1. C18H14OS2 (P-1, triclinic): r²SCAN+rVV10 average electron effective mass 3.30 mₑ
2. ZnGa2SnN4 (I-4, tetragonal): HSE06 average electron effective mass 0.15 mₑ
3. HfZrSi4C6 (Cm, monoclinic): LDA average electron effective mass 0.32 mₑ
4. delta-Tm2S3 (P21/m, monoclinic): r²SCAN average electron effective mass 0.61 mₑ
5. CsZnInCl6 (P312): PBEsol average electron effective mass 0.70 mₑ
6. Be5MgS4Te2 (P3m1, trigonal): LDA average electron effective mass 0.63 mₑ
7. Ba2TbNbO6 (I4/m, tetragonal): r²SCAN average electron effective mass 0.79 mₑ
8. Cd6BeS3Te4 (R3m, rhombohedral): r²SCAN average electron effective mass 0.13 mₑ
9. Sr5Ru2N7 (P-1, triclinic): r²SCAN average electron effective mass 3.80 mₑ
10. K2NpO4(O2) (C2/m, monoclinic): r²SCAN average electron effective mass 27.00 mₑ
11. GaNbO4 (Pnc2): r²SCAN average electron effective mass 3.60 mₑ
12. TlBi4F13 (I-4, tetragonal): r²SCAN average electron effective mass 2.40 mₑ